{"formula": "CaBe2P2", "sg": "P-3m1", "xc": "r2SCAN+rVV10", "lowest zone-center optical phonon frequency [cm⁻¹]": 154, "highest zone-centre vibrational frequency including the LO shift [cm⁻¹]": 570}
{"formula": "lead tin fluoride", "sg": "P2/c", "xc": "r2SCAN+rVV10", "lowest zone-center optical phonon frequency [cm⁻¹]": 42, "highest zone-centre vibrational frequency including the LO shift [cm⁻¹]": 442, "minimum principal static dielectric constant ε_s,min": 12.68}
{"formula": "PbGeS3", "sg": "Cc", "xc": "r2SCAN+rVV10", "lowest zone-center optical phonon frequency [cm⁻¹]": 41, "highest vibrational frequency [cm⁻¹]": 440}
{"formula": "Ca4P2O", "sg": "I4/mmm", "xc": "r2SCAN+rVV10", "lowest zone-center optical phonon frequency [cm⁻¹]": 110, "highest zone-centre vibrational frequency including the LO shift [cm⁻¹]": 513, "average frequency of the IR-active modes [cm⁻¹]": 141}
{"formula": "Ga4GeS4", "sg": "I-4", "xc": "r2SCAN+rVV10", "lowest zone-center optical phonon frequency [cm⁻¹]": 98, "highest zone-centre vibrational frequency including the LO shift [cm⁻¹]": 367, "inverse effective dielectric constant (1/ε_∞ − 1/ε_0)": 0.0453}
{"formula": "Ga2SnSiS6", "sg": "P1", "xc": "r2SCAN+rVV10", "lowest zone-center optical phonon frequency [cm⁻¹]": 65, "highest zone-centre vibrational frequency including the LO shift [cm⁻¹]": 575, "average frequency of the IR-active modes [cm⁻¹]": 102}
{"formula": "Cs2S", "sg": "P-3m1", "xc": "r2SCAN+rVV10", "lowest zone-center optical phonon frequency [cm⁻¹]": 68, "highest zone-centre vibrational frequency including the LO shift [cm⁻¹]": 210, "minimum principal static dielectric constant ε_s,min": 7.53}
{"formula": "rubidium cadmium fluoride", "sg": "Pm-3m", "xc": "r2SCAN+rVV10", "lowest zone-center optical phonon frequency [cm⁻¹]": 73, "highest zone-centre vibrational frequency including the LO shift [cm⁻¹]": 491}